DFT results

With r²SCAN, we obtain for Mg₄ZnGa₂ [Cmcm] a d_NN(Mg–Zn) of 2.72 Å and a d_NN(Mg–Ga) of 2.79 Å.
With r²SCAN, we obtain for MgZrPtZn [F4̄3m] a d_NN(Mg–Pt) of 2.82 Å, a d_NN(Zr–Pt) of 2.82 Å and a d_NN(Zr–Zn) of 2.82 Å.
With r²SCAN, we obtain for NaZnSb (sodium zinc antimonide) [P4/nmm] a d_NN(Zn–Sb) of 2.76 Å and a d_NN(Na–Sb) of 3.23 Å.
With r²SCAN, we obtain for Hf₃NbAl₈ [R3m] a minimum Al–Al interatomic distance of 2.60 Å, a d_NN(Hf–Al) of 3.03 Å and a d_NN(Nb–Al) of 3.05 Å.